{"formula": "trigonal CuScS2(11-20)/cubic ZnTe(110) interface", "xc": "r2SCAN+rVV10", "work per unit area to separate the interface into two free surfaces [J/m²]": 0.364, "shortest distance across the interface [Å]": 2.40, "interface dipole Δ [eV]": -0.310}
{"formula": "magnesium hexafluorozirconate", "sg": "P4/mmm, no. 123", "case": "(001) biaxial strain, ε_∥ = +2.4%, ε_⊥ = 0", "xc": "HSE", "calculated E_g^dir [eV]": 2.267}
{"formula": "Al7 Ga4 Sr3", "sg": "C2/m, no. 12", "xc": "r²SCAN", "remark": "metallic, and in good metals electrons carry most of the heat", "B/G ratio": 1.47, "longitudinal acoustic velocity [km s⁻¹]": 5.15, "v_t [km s⁻¹]": 3.07, "average sound speed v_avg [km s⁻¹]": 3.40, "Debye temperature (Θ_D) [K]": 366, "minimum phonon thermal conductivity [W/mK]": 0.82}
{"formula": "As1 Eu4 Se3", "sg": "I4/mmm, no. 139", "xc": "HSE", "calculated E_g (one spin channel) [eV]": 1.77}
{"formula": "Br12 Cu5 Li1", "sg": "C2/m, no. 12", "xc": "r2SCAN+rVV10", "separation of the two highest valence bands in the VBM spin channel [eV]": 0.01}
{"formula": "Hg1 K1 Sn1 Te4 Tl1", "sg": "I222, no. 23", "xc": "r2SCAN+rVV10", "largest phonon frequency in the Brillouin zone [cm⁻¹]": 193, "zone-center wavenumber ν_LO of the highest longitudinal mode [cm⁻¹]": 193, "DOS-weighted average phonon frequency ω_av [cm⁻¹]": 86, "Debye temperature θ_D from the average phonon frequency [K]": 165, "maximum phonon gap [cm⁻¹]": 39, "zero-point vibrational energy (ZPVE) [meV atom⁻¹]": 16.0}
{"formula": "CdI2-type vanadium diiodide", "case": "uniaxial strain ε = +1.5% along [1-100]", "xc": "r2SCAN+D3(BJ)", "remark": "without LO-TO splitting", "highest optical phonon frequency at Γ [cm⁻¹]": 206}
{"formula": "hexagonal BeO(0001)A/rhombohedral NaRhO2(0001) interface", "xc": "r2SCAN+rVV10", "work per unit area to separate the interface into two free surfaces [J/m²]": 1.23, "shortest distance across the interface [Å]": 1.86, "interface dipole Δ [eV]": 0.768}